Computed values

[r²SCAN with HSE06 band edges] Sr2YAg5S6 [C2/m], Mg on Y's site, in the growth that favours it most: formation energy with Fermi level at valence band top (charge +1) = 2.04 eV, formation energy with Fermi level at valence band top (charge 0) = 1.29 eV, formation energy with Fermi level at valence band top (charge -1) = 1.35 eV
[r²SCAN with HSE06 band edges] KSnPS4 [P21/c], N on S's site, site 4e at 0.13 0.08 0.93, in the growth that favours it most: formation energy with Fermi level at valence band top (charge +1) = 1.62 eV, formation energy with Fermi level at valence band top (charge 0) = 1.93 eV, formation energy with Fermi level at valence band top (charge -1) = 2.77 eV
[r²SCAN with HSE06 band edges] ferroelectric LiTaO₃ [R3c], Mg_{Li}, in the growth limit that most favours this defect (remark: further charges may be stable): formation energy with Fermi level at valence band top (charge +1) = -4.34 eV
[r²SCAN with HSE06 band edges] trigonal Cs₂PtC₂ [P-3m1], N_{C}, in the growth limit that most favours this defect (remark: further charges may be stable): formation energy with Fermi level at valence band top (charge +1) = -1.11 eV
[r²SCAN+rVV10 with HSE06 band edges] Al4SnSe7 [Pc], In on Sn's site, in the growth that favours it most: formation energy with Fermi level at valence band top (charge +1) = -0.16 eV, formation energy with Fermi level at valence band top (charge 0) = 0.83 eV, formation energy with Fermi level at valence band top (charge -1) = 1.97 eV
[r²SCAN+rVV10 with HSE06 band edges] monoclinic Nb₂SiTe₄ [P2₁/c], O_{Te}, 4e position (0.12, 0.73, 0.88), grown under conditions most conducive to this defect: formation energy with Fermi level at valence band top (charge 0) = 2.74 eV
[r²SCAN with HSE06 band edges] orthorhombic PdF₄ [Fdd2], Fᵢ, atomic chemical potentials pinned by the products of host decomposition: formation energy with Fermi level at valence band top (charge +1) = 1.41 eV, formation energy with Fermi level at valence band top (charge 0) = 2.42 eV, formation energy with Fermi level at valence band top (charge -1) = 4.78 eV
[r²SCAN+rVV10 with HSE06 band edges] monoclinic SbAs₃Se₆ [P2₁/m], Sn_{As}, 2e position (0.91, 0.25, 0.15), grown under conditions most conducive to this defect: formation energy with Fermi level at valence band top (charge +1) = 0.66 eV, formation energy with Fermi level at valence band top (charge 0) = 0.58 eV, formation energy with Fermi level at valence band top (charge -1) = 0.70 eV
[r²SCAN+rVV10 with HSE06 band edges] orthorhombic MgMoTeO₆ [P2₁2₁2], Cr_{Mg}, in the growth limit that most favours this defect (remark: further charges may be stable): formation energy with Fermi level at valence band top (charge +3) = -3.40 eV, formation energy with Fermi level at valence band top (charge +2) = -2.70 eV, formation energy with Fermi level at valence band top (charge +1) = -2.04 eV, formation energy with Fermi level at valence band top (charge 0) = 1.54 eV
[r²SCAN with HSE06 band edges] LiNbO3-type MgTiO₃, Co_{Mg}, in the growth limit that most favours this defect (remark: further charges may be stable): formation energy with Fermi level at valence band top (charge +3) = -4.48 eV, formation energy with Fermi level at valence band top (charge +2) = -3.69 eV, formation energy with Fermi level at valence band top (charge +1) = -2.27 eV, formation energy with Fermi level at valence band top (charge 0) = 0.27 eV, formation energy with Fermi level at valence band top (charge -1) = 4.34 eV
[r²SCAN+rVV10 with HSE06 band edges] orthorhombic V₂O₅ [Cmcm], v_{O}, 8f position, fractional coordinates 0, 0.25, 0.57, with the compound's decomposition products as reservoirs (remark: further charges may be stable; From another starting structure this defect rearranged the whole cell, so a lower form exists, its energies are upper limits, and its levels may be wrong): formation energy with Fermi level at valence band top (charge +2) = -1.81 eV, formation energy with Fermi level at valence band top (charge +1) = 0.96 eV, formation energy with Fermi level at valence band top (charge 0) = 4.16 eV
[r²SCAN with HSE06 band edges] Zn2TaN3 [Cmc21], Ti on Ta's site, in equilibrium with the phases into which the crystal would decompose: formation energy with Fermi level at valence band top (charge +2) = 1.70 eV, formation energy with Fermi level at valence band top (charge +1) = 2.55 eV, formation energy with Fermi level at valence band top (charge -1) = 2.73 eV